Calculated properties

r2SCAN gives the calcium scandium hafnium sulfide CaSc2HfS6 in R3 a largest linear electro-optic coefficient of 4.68 pm/V, a maximum n³r of 82.6 pm/V and a maximum n³r/ε with ε along the applied field of 4.30 pm/V.